DFT results

Task: estimate the r²SCAN+rVV10 result for KLuZnSe3 [Cmcm].
Answer: volume of the conventional unit cell (Z = 4) 622.1 Å³

Q: What does r2SCAN give for α-quartz-type boron phosphate?
A: The volume of the conventional unit cell is 172.4 Å³ and the number of atoms in the cell is 18.

Task: estimate the PBEsol result for Ga3N2As [P3m1].
Answer: volume of the conventional unit cell 87.92 Å³ and number of atoms in the cell 6

Task: estimate the EAM (force field) result for CoNiAgCu [Pmm2].
Answer: volume of the conventional unit cell 52.29 Å³, number of formula units Z 1 and volume per atom 13.07 Å³

Task: estimate the r2SCAN result for Sc2AlSnC [P4/mmm].
Answer: volume of the conventional unit cell 85.30 Å³ and number of atoms in the cell 5

Task: estimate the PET-MAD-S 1.6 (machine-learned potential) result for Cs2FBr [R-3m].
Answer: volume of the conventional unit cell (hexagonal axes, 12 atoms) 432.9 Å³

Q: What does r2SCAN give for Cs2TlScF6 [Fm-3m]?
A: The volume of the conventional unit cell (40 atoms) is 822.8 Å³.

Q: What does GFN1-xTB (tight binding) give for MoSSe [P-6m2] (remark: doubtful: it relaxed to a cell whose proportions differ from the given one's by over 8%)?
A: The volume of the conventional unit cell is 113.9 Å³ and the number of formula units Z is 2.